Simulation summary

| Formula | Symmetry | Case | Functional | Surface energy [J/m²] |
|---|---|---|---|---|
| zinc gold oxide (ZnAu$_{2}$O$_{4}$) | I4$_{1}$/amd | (0 0 1) slab | r²SCAN+U+rVV10 | 0.65 |
| intermetallic Ir$_{3}$InGa$_{2}$(11$\bar{2}$0) surface | P$\bar{3}$m1 | - | DFT (r2SCAN) | 1.20 |
| Ti5Te4 | I4/m | (110) surface, ending in Te over Ti | DFT (r2SCAN) | 0.31 |
| gasparite-(La) (LaAsO$_{4}$) | - | (0 1 1) slab, top layer O, then O and LaAs | DFT (r2SCAN) | 0.56 |